crystal; space group; functional; remark; magnetic moment [μB per formula unit]
MnRuGe; P-62m; r2SCAN; -; 4.2
CeZn2GaAl; Imm2; rMS-RPBEl; another spin order may be lower; 0.82
VReOF5·4H2O; P2_1; r²SCAN+U+rVV10; -; 0.00
CuNiCl3; Cmc2_1; r²SCAN+U; -; 0.00
MgMn3STe3; C2; HSE06; -; 0.00
orthorhombic silicon disulfide; Ibam; r²SCAN+rVV10; -; 0.00
aluminum thallium sulfate (TlAl(SO4)2); P-3m1; HSE06; -; 0.00
cubic perovskite strontium ferrate(IV); Pm-3m; PBEsol; -; 3.46